First-principles data

Cd2Sn2As3P (space group C2, No. 5) was studied in r2SCAN+rVV10, where its theoretical bandgap equals 0.2 eV.

Nb6Mo (space group C2/m) was studied in HSE06, where its theoretical bandgap equals 0.0 eV.

Within r2SCANh, magnesium zinc indium oxide (MgZn2In2O6) (space group R3m, No. 160) is found to have a theoretical bandgap of 2.0 eV.

Within HSE06, KCoNpN3 (space group P-1) is found to have a theoretical bandgap of 0.6 eV.

hafnium zirconium molybdenum silicide (HfZr3Mo2Si4) (space group Amm2, No. 38) (+2% (001) biaxial strain) was studied in HSE06, where its theoretical bandgap equals 0.0 eV.

Within r2SCAN+rVV10, palladium oxide (PdO2) (space group Cmce, No. 64) is found to have a theoretical bandgap of 1.2 eV.

BaSn2Sb2 (space group R-3m) was studied in r2SCAN+rVV10, where its theoretical bandgap equals 0.0 eV.

Within HSE06, cesium rubidium plutonium oxide (CsRbPuO3) (space group C2/c, No. 15) is found to have a theoretical bandgap of 2.9 eV.

Within MGGAC, potassium silver chloride (KAgCl2) (space group P-4m2, No. 115) is found to have a theoretical bandgap of 1.0 eV.

Within HSE06, AgNiF3 (space group Pnma) is found to have a theoretical bandgap of 3.9 eV.

lanthanum copper telluride (La2CuTe4) (space group P2_1/m, No. 11) was studied in r2SCAN+rVV10, where its theoretical bandgap equals 0.0 eV.

Within r2SCAN+rVV10, SnSb3Se6 (space group P2_1/m, No. 11) is found to have a theoretical bandgap of 0.0 eV.

Within HSE06, Mo3S3I (space group R-3, No. 148) is found to have a theoretical bandgap of 0.0 eV. Measurements on Mo3S3I (R-3) find a band gap of 0 eV (a metal, no gap).

BeTe (space group F-43m) (+1% uniaxial strain along [001]) was studied in LDA+SOC, where its theoretical bandgap equals 1.5 eV. Experimentally, unstrained BeTe (F-43m) has a band gap of 2.8 eV.

Within r²SCAN, Zr3ZnO (space group Cmcm) is found to have a theoretical bandgap of 0.0 eV.

Within HSE06, CsNaSnO3 (space group Cmcm) is found to have a theoretical bandgap of 3.5 eV.